First-principles data

At the r²SCAN+U level, NpAcBa2O6 (P21/c) shows a formation energy per atom of -3.37 eV per atom.